r2SCAN run on indium nitrate (space group Cc) (remark: signs depend on the cell's orientation) finished: electrons' part of the Pockels coefficient (r33) = 2.00 pm/V, electrons' part of the Pockels coefficient (r42) = 0.29 pm/V, electrons' part of the Pockels coefficient (r23) = 0.30 pm/V, electrons' part of the Pockels coefficient (r11) = -0.55 pm/V, electrons' part of the Pockels coefficient (r62) = 0.70 pm/V, electrons' part of the Pockels coefficient (r21) = 0.69 pm/V